First-principles data

monoclinic ordered SiTe0.5S1.5 [C2] by HSE06 → theoretical least direct gap 3.11 eV
ScCrF5 [C2/m] by r²SCAN+U+rVV10 → theoretical least direct gap 2.88 eV
NiCoF6 [R-3] by r²SCAN → theoretical least direct gap 0.49 eV
orthorhombic Th2ScSiN5 [Imma] by r²SCAN → theoretical least direct gap 1.15 eV